Mn₃Y₂Si₅ (Cm, monoclinic) by r2SCAN => magnetization 0.003 T, spin polarization at EF -8 %
Zn3MoN4 (Pmn21) by HSE06 => calculated direct gap Eg^dir 3.56 eV